Calculated properties

With r2SCAN+rVV10, we obtain for rhombohedral In3Te4 in R-3m a mean Bader basin volume (In) of 21.1 Å³ and a mean Bader basin volume (Te) of 38.4 Å³.
Calculations on ScHf2Pt3 in Pmmn with DFT-r2SCAN yield a mean Bader basin volume (Sc) of 10.5 Å³, a mean Bader basin volume (Hf) of 12.9 Å³ and a mean Bader basin volume (Pt) of 25.0 Å³.
Calculations on tetragonal Pd8In2Se in P4/mmm with DFT-r2SCAN yield a mean Bader basin volume (Pd) of 16.7 Å³, a mean Bader basin volume (In) of 14.6 Å³ and a mean Bader basin volume (Se) of 16.3 Å³.
With r2SCAN+U, we obtain for monoclinic NiNbO4 in C2/m a mean Bader basin volume (Ni) of 7.6 Å³, a mean Bader basin volume (Nb) of 9.7 Å³ and a mean Bader basin volume (O) of 13.6 Å³.
With r2SCAN+rVV10, we obtain for As4Te3 in R-3m a mean Bader basin volume (As) of 22.2 Å³ and a mean Bader basin volume (Te) of 30.4 Å³.
Calculations on orthorhombic NbSn3 in Imm2 with DFT-r2SCAN yield a mean Bader basin volume (Nb) of 18.2 Å³ and a mean Bader basin volume (Sn) of 25.2 Å³.
With DFT-r2SCAN, we obtain for orthorhombic Ni2TeSe in Amm2 a mean Bader basin volume (Ni) of 12.6 Å³, a mean Bader basin volume (Te) of 24.8 Å³ and a mean Bader basin volume (Se) of 21.8 Å³.
With DFT-r2SCAN, we obtain for Sc2MnNi9 in P4/mmm a mean Bader basin volume (Sc) of 9.2 Å³, a mean Bader basin volume (Mn) of 10.2 Å³ and a mean Bader basin volume (Ni) of 12.8 Å³.
With DFT-r2SCAN, we obtain for Cr2Co21B6 in Fm-3m a mean Bader basin volume (Cr) of 10.3 Å³, a mean Bader basin volume (Co) of 10.3 Å³ and a mean Bader basin volume (B) of 7.4 Å³.
Calculations on monoclinic Ca2PtP2 in C2/m with DFT-r2SCAN yield a mean Bader basin volume (Ca) of 13.7 Å³, a mean Bader basin volume (Pt) of 25.8 Å³ and a mean Bader basin volume (P) of 26.1 Å³.
With DFT-r2SCAN, we obtain for orthorhombic ZnInCrS4 in Imma a mean Bader basin volume (Zn) of 14.0 Å³, a mean Bader basin volume (In) of 14.3 Å³, a mean Bader basin volume (Cr) of 9.9 Å³ and a mean Bader basin volume (S) of 24.9 Å³.
With DFT-r2SCAN, we obtain for HfTiAl6 in P4/mmm a mean Bader basin volume (Hf) of 17.0 Å³, a mean Bader basin volume (Ti) of 12.3 Å³ and a mean Bader basin volume (Al) of 16.6 Å³.
With r2SCAN+rVV10, we obtain for orthorhombic Ce2NSBr2 in Pmc2_1 a mean Bader basin volume (Ce) of 18.7 Å³, a mean Bader basin volume (N) of 14.3 Å³, a mean Bader basin volume (S) of 25.0 Å³ and a mean Bader basin volume (Br) of 37.6 Å³.
With DFT-r2SCAN, we obtain for tetragonal Sc2AuAl in P4/mmm a mean Bader basin volume (Sc) of 11.8 Å³, a mean Bader basin volume (Au) of 27.7 Å³ and a mean Bader basin volume (Al) of 26.7 Å³.
With DFT-r2SCAN, we obtain for Ni6SnAs in P4/mmm a mean Bader basin volume (Ni) of 11.0 Å³, a mean Bader basin volume (Sn) of 14.7 Å³ and a mean Bader basin volume (As) of 14.0 Å³.
Calculations on tetragonal ScMn4Al8 in I4/mmm with DFT-r2SCAN yield a mean Bader basin volume (Sc) of 12.0 Å³, a mean Bader basin volume (Mn) of 19.3 Å³ and a mean Bader basin volume (Al) of 13.2 Å³.